Crystal & Space group & Theory & Result \\
\hline
spinel Mg2GeO4 & - & r²SCAN & conventional cell volume 559.9 Å³; number of atoms in the cell 56 \\
Al5In2P7 & I-4m2 & GGA-PBEsol & conventional cell volume (Z = 2) 609.2 Å³; volume per atom 21.76 Å³ \\
YAuO2 & R-3m & LDA & conventional cell volume (hexagonal axes) 188.4 Å³; number of formula units Z 3; volume per atom 15.70 Å³ \\
Pb7SeBr12 & R-3 & r²SCAN+rVV10 & conventional cell volume (hexagonal axes) 2195 Å³; number of atoms in the cell 60 \\